Simulation summary

tetragonal MgF2 (100)/cubic Si (110) interface, fit 2 / r2SCAN+rVV10 with HSE06 band edges / valence offset (film less substrate): -6.71 eV / conduction offset (film less substrate): 1.80 eV
tetragonal BaWO4 (101)/rhombohedral Bi2Se3 (0001) interface, fit 2 / r2SCAN+rVV10 with HSE06 band edges / valence offset (film less substrate): -0.991 eV / conduction offset (film less substrate): 5.00 eV
tetragonal Rb2HgO2 (001)/cubic Cu2O (110) interface / r2SCAN+rVV10 with HSE06 band edges / valence offset (film less substrate): -2.16 eV / conduction offset (film less substrate): -0.717 eV
P63/mmc WS2(0001) on P63mc ZnO(0001)A / r2SCAN+rVV10 with HSE06 band edges / valence offset (film less substrate): 0.02 eV / conduction offset (film less substrate): -1.00 eV
trigonal Te (10-10)/hexagonal InN (10-10) interface / r2SCAN+rVV10 with HSE06 band edges / valence offset (film less substrate): 1.40 eV / conduction offset (film less substrate): 1.13 eV
cubic PbSe (110)/trigonal SiO2 (01-11) interface / r2SCAN+rVV10 with HSE06 band edges / valence offset (film less substrate): 3.65 eV / conduction offset (film less substrate): -3.90 eV
cubic InP (110)/tetragonal LaOF (100) interface / r2SCAN+rVV10 with HSE06 band edges / valence offset (film less substrate): 2.83 eV / conduction offset (film less substrate): -2.18 eV
tetragonal AgAlSe2 (103)/tetragonal AgInS2 (103) interface, fit 4 / r2SCAN+rVV10 with dielectric-dependent hybrid r2SCAN band edges (remark: not checked against measurements) / valence offset (film less substrate): 0.00 eV / conduction offset (film less substrate): 1.02 eV
tetragonal LaOBr (001)/cubic Si (110) interface, fit 2 / r2SCAN+rVV10 with HSE06 band edges / valence offset (film less substrate): -2.48 eV / conduction offset (film less substrate): 1.42 eV
monoclinic SrSiO3 (10-1)/trigonal BaMg2Bi2 (0001) interface / r2SCAN+rVV10 with HSE06 band edges / valence offset (film less substrate): -5.22 eV / conduction offset (film less substrate): 0.67 eV
orthorhombic Bi2O2S (110)/tetragonal AlInP2 (001) [zincblende (100)] interface / r2SCAN+rVV10 with HSE06 band edges / valence offset (film less substrate): -0.527 eV / conduction offset (film less substrate): -1.38 eV
I-42d ZnGeAs2(101) on I-42d CuAlSe2(101), fit 2 / r2SCAN+rVV10 with dielectric-dependent hybrid r2SCAN band edges (remark: this method missed its lab check) / valence offset (film less substrate): 0.60 eV / conduction offset (film less substrate): -0.98 eV
R-3m AgScO2(0001) on Pmc21 AlInN2(010) [wurtzite (10-10)] / r2SCAN+rVV10 with HSE06 band edges / valence offset (film less substrate): 0.527 eV / conduction offset (film less substrate): 1.53 eV
tetragonal Cu2ZnSnSe4 (100)/monoclinic Ca3WO6 (001) interface / r2SCAN+rVV10 with HSE06 band edges / valence offset (film less substrate): 2.74 eV / conduction offset (film less substrate): -1.12 eV
trigonal Pr2O3 (0001)/orthorhombic V2MoO8 (100) interface / r2SCAN+rVV10 with HSE06 band edges (remark: 4f levels left out) / valence offset (film less substrate): 0.77 eV / conduction offset (film less substrate): 4.02 eV
cubic GaSb (110)/tetragonal InGaSb2 (100) [zincblende (110)] interface, fit 3 / HSE06 hybrid DFT (remark: this method missed its lab check) / valence offset (film less substrate): -0.09 eV / conduction offset (film less substrate): 0.45 eV
cubic Si (100)/cubic CaSe (100) interface / r2SCAN+rVV10 with HSE06 band edges / valence offset (film less substrate): 1.61 eV / conduction offset (film less substrate): -0.12 eV
orthorhombic DyCl3 (001)/orthorhombic Sr3Sn2O7 (100) interface / r2SCAN+rVV10 with HSE06 band edges (remark: 4f levels left out) / valence offset (film less substrate): -3.19 eV / conduction offset (film less substrate): -2.53 eV
tetragonal GeO2 (100)/tetragonal KN3 (112) interface / r2SCAN+rVV10 with HSE06 band edges / valence offset (film less substrate): -1.80 eV / conduction offset (film less substrate): -3.57 eV
Fm-3m KCl(110) on R-3m RbPrSe2(10-14) / r2SCAN+rVV10 with HSE06 band edges (remark: 4f levels left out) / valence offset (film less substrate): -2.59 eV / conduction offset (film less substrate): 1.49 eV
rhombohedral Ba3V2O8 (01-12)/orthorhombic CaSnO3 (001) interface / r2SCAN+rVV10 with HSE06 band edges / valence offset (film less substrate): -0.36 eV / conduction offset (film less substrate): 0.78 eV
cubic CdO (100)/cubic SrTiO3 (100) interface / r2SCAN+rVV10 with HSE06 band edges / valence offset (film less substrate): 0.00 eV / conduction offset (film less substrate): -2.46 eV
cubic HfO2 (110)/cubic ZnSe (110) interface / r2SCAN+rVV10 with HSE06 band edges / valence offset (film less substrate): -2.10 eV / conduction offset (film less substrate): 0.995 eV
cubic Bi4Si3O12 (110)/tetragonal InGaP2 (112) [zincblende (110)] interface / r2SCAN+rVV10 with HSE06 band edges / valence offset (film less substrate): -2.13 eV
trigonal PtS2 (0001)/hexagonal WS2 (0001) interface / r2SCAN+rVV10 with HSE06 band edges / valence offset (film less substrate): -0.48 eV / conduction offset (film less substrate): -0.78 eV
orthorhombic BaZnOS (010)/cubic InP (100) interface / r2SCAN+rVV10 with HSE06 band edges / valence offset (film less substrate): -1.95 eV / conduction offset (film less substrate): 0.0499 eV
cubic GaAs (100)/cubic ZnSe (100) interface, fit 2 / r2SCAN+rVV10 with dielectric-dependent hybrid r2SCAN band edges / valence offset (film less substrate): 0.76 eV; vs experiment: the interface of GaAs with ZnSe: valence band offset 1.05 eV (in size, (110) face, non-polar interface, XPS core levels)
tetragonal InGaSb2 (001) [zincblende (100)]/cubic Cu2O (110) interface / r2SCAN+rVV10 with HSE06 band edges / valence offset (film less substrate): 1.10 eV / conduction offset (film less substrate): -0.744 eV
TiO2 (110) (P42/mnm)/rhombohedral CuRhO2 (10-14) interface, fit 2 / r2SCAN+rVV10 with HSE06 band edges / valence offset (film less substrate): -1.86 eV / conduction offset (film less substrate): -0.781 eV
rhombohedral BaGeF6 (11-20)/trigonal Ge2As2Te5 (0001) interface / r2SCAN+rVV10 with HSE06 band edges / valence offset (film less substrate): -5.88 eV / conduction offset (film less substrate): 2.23 eV
cubic ScF3 (100)/cubic ZnGa2O4 (100) interface / r2SCAN+rVV10 with HSE06 band edges / valence offset (film less substrate): -2.06 eV / conduction offset (film less substrate): 2.31 eV
F-43m GaP(100) on P-4m2 Ga2AsP(001) [zincblende (100)], fit 4 / HSE06 hybrid DFT (remark: not checked against measurements) / valence offset (film less substrate): -0.32 eV / conduction offset (film less substrate): 0.13 eV